Computed values

1. Ca4MnO5 in I4/m, No. 87: r²SCAN+U Mn NQCC (absolute value) 18.0 MHz, highest pure quadrupole resonance frequency of manganese 5.40 MHz
2. SrNiZn in P-6m2, No. 187: r²SCAN Ni NQCC (absolute value) 4.43 MHz, highest pure quadrupole resonance frequency of nickel 2.21 MHz, electric field gradient Vzz at Zn 6.28 ×10²¹ V/m², Zn quadrupolar asymmetry parameter ηQ 0.00, Zn NQCC (absolute value) 18.5 MHz, highest pure quadrupole resonance frequency of zinc 5.55 MHz
3. Hf2ZrTaN4 in P2/m, No. 10: r²SCAN Ta NQCC (absolute value) 153 MHz, highest pure quadrupole resonance frequency of tantalum 29.5 MHz
4. CaAu2Ge2 in I4/mmm, No. 139: r²SCAN Ge NQCC (absolute value) 8.95 MHz, highest pure quadrupole resonance frequency of germanium 1.49 MHz
5. GeO in Pbcm, No. 57: r²SCAN+rVV10 O NQCC (absolute value) 3.60 MHz, highest pure quadrupole resonance frequency of oxygen 1.06 MHz
6. La5As2O10Cl in C2/m, No. 12: r²SCAN Cl NQCC (absolute value) 6.81 MHz, highest pure quadrupole resonance frequency of chlorine 3.91 MHz
7. RbK2IBr4 in C2/c, No. 15: r²SCAN+rVV10 I NQCC (absolute value) 2976 MHz, highest pure quadrupole resonance frequency of iodine 893 MHz
8. CuInSn in C2/m: r²SCAN In NQCC (absolute value) 167 MHz, highest pure quadrupole resonance frequency of indium 27.8 MHz, electric field gradient Vzz at Sn -10.1 ×10²¹ V/m², Sn quadrupolar asymmetry parameter ηQ 0.31
9. Mg6PdCu in I4/mmm, No. 139: r²SCAN Cu NQCC (absolute value) 6.88 MHz, highest pure quadrupole resonance frequency of copper 3.44 MHz
10. Ti9In2Ga in P4/mmm, No. 123: r²SCAN Ga NQCC (absolute value) 1.45 MHz, highest pure quadrupole resonance frequency of gallium 0.726 MHz
11. Rb2K2OsO4 in C2/m, No. 12: r²SCAN K NQCC (absolute value) 5.06 MHz, highest pure quadrupole resonance frequency of potassium 2.72 MHz, electric field gradient Vzz at O -2.23 ×10²¹ V/m², O NQCC (absolute value) 1.38 MHz, highest pure quadrupole resonance frequency of oxygen 0.407 MHz
12. MgZr5Al3 in P63/mcm, No. 193: r²SCAN Al NQCC (absolute value) 4.58 MHz, highest pure quadrupole resonance frequency of aluminum 1.33 MHz